First-principles data

Within r²SCAN, CeU3B3C5 (space group Pmm2) is found to have an average distance between Ce and its 11 nearest neighbours of 2.642 Å.